Computed values

1. Ga7Ge2 in Pmna: r2SCAN formation energy 0.0 eV/atom
2. TaRh2Au in Pmmn, no. 59: r2SCAN formation energy -0.4 eV/atom
3. MgV3O7 in Pnma, no. 62: r²SCAN+U formation energy -2.6 eV/atom
4. Ba3Rh2ZrO9 in P6_3/mmc, no. 194: r2SCAN formation energy -2.5 eV/atom